Within r²SCAN+rVV10, ZrCuNaTe3 (space group Pnma, orthorhombic) is found to have an average partial charge on sodium by Bader partitioning of 0.86 e, an average partial charge on copper by Bader partitioning of 0.14 e, an average partial charge on zirconium by Bader partitioning of 1.79 e and an average partial charge on tellurium by Bader partitioning of -0.93 e.

Within r²SCAN shifted to the HSE06 gap, CsNaSiH6 (space group P312) is found to have a static refractive index n(0) of 1.65, an ε∞ of 2.73, a RI at 589 nm of 1.69, a long-wavelength Δn of 0.020, a birefringence at 589 nm of 0.023 and a νd of 23.